r2SCAN gives Zn3Sn2O7 (Cmc21) an electron Frohlich coupling of 1.91, an electron polaron binding of 76 meV, an electron polaron mass of 0.30 m_e, a hole Frohlich coupling of 6.69 and a mean longitudinal polar phonon of 39 meV.
r²SCAN+rVV10 and r²SCAN gives Mg(HSeO3)2·4H2O (C2/c) an electron Frohlich coupling of 6.42 and a mean longitudinal polar phonon of 65 meV.
r2SCAN predicts that NbPrNaKO5 (P4/nmm) has an electron Frohlich coupling of 3.52, an electron polaron binding of 189 meV, an electron polaron mass of 1.9 m_e, a hole Frohlich coupling of 6.28 and a mean longitudinal polar phonon of 51 meV.